Within DFT (PBEsol), Ba2MgZnGe2 [P-4m2] is found to have a volume of the conventional unit cell of 158.4 Å³ and a number of formula units Z of 1. Zn3Mg2Se2Te3 [R3m, no. 160] was studied in DFT (PBE), where its volume of the conventional unit cell (hexagonal axes) equals 859.2 Å³ and its number of formula units Z equals 3.